DFT-r2SCAN predicts that CaPd2SnSb (space group P4/nmm) has a first-neighbor distance r(Pd–Sb) of 2.59 angstrom, a first-neighbor distance r(Pd–Sn) of 2.69 angstrom and a first-neighbor distance r(Ca–Sb) of 3.38 angstrom. DFT-r2SCAN gives ZrIrPdZn (space group F-43m) a ħω_p of 5.35 eV, an rms electron group velocity at EF of 5.81 ×10⁵ m/s and a resistivity–mean free path product (ρλ) of 10.3 ×10⁻¹⁶ Ω m². DFT-r2SCAN predicts that Mg3CuAg4 (space group I4/mmm) has an optical absorption per unit volume of a small spherical particle in water between 400 and 700 nm of 21 μm²/μm³ and an optical absorption per unit volume of a small spherical particle in water between 700 and 1350 nm of 0.88 μm²/μm³. DFT-r2SCAN gives Au2 N1 Y6 (space group P2_1/c) a V/N of 25 Å³/atom. DFT-r2SCAN gives Ga3 In1 Y3 (space group C2/m) a V/N of 23 Å³/atom. DFT-r2SCAN predicts that Mn2 Nb1 P12 (space group C2/c) has an elastic stiffness constant C44 of 108 GPa, an elastic stiffness constant C55 of 132 GPa, an elastic stiffness constant C66 of 120 GPa, an elastic stiffness constant C15 of 9.2 GPa, an elastic stiffness constant C25 of 5.0 GPa and an elastic stiffness constant C35 of -8.3 GPa. rVV10 gives a 2D slab of ordered HfS0.5Se1.5 (space group P2/m) (2-layer slab) a cleaving energy of 0.4 J m⁻². DFT-r2SCAN gives YIrBN (space group P4/nmm) a B0 of 221 GPa. r2SCAN+rVV10 gives Y3In3USe8 (space group R-3m) a largest sphere-integrated spin magnetic moment of 2.01 Bohr magnetons. DFT-r2SCAN gives gamma-aluminum hydride (300 K) a cubic anharmonicity of the forces at classical thermal amplitudes as a percentage of the harmonic term of 18, a Γ_4ph as a percentage of Γ_total for heat-carrying phonons of 17 and a percentage of lattice thermal conductivity from wave-like tunnelling of 4. DFT-r2SCAN predicts that F1 H5 Mg3 (space group P2/m) has a ΔE_hull of 11 meV atom⁻¹, a cohesive energy of the solid of 2.81 eV per atom and a calculated density of 1.75 g/cc. DFT-r2SCAN predicts that Nd6 Zn5 (space group Immm) has a V/N of 26 Å³/atom.